formula & symmetry & method & enthalpy of formation [eV/atom] \\
\hline
vanadium tungsten silicide V₂WSi & Ama2 & DFT-r2SCAN & -0.4 \\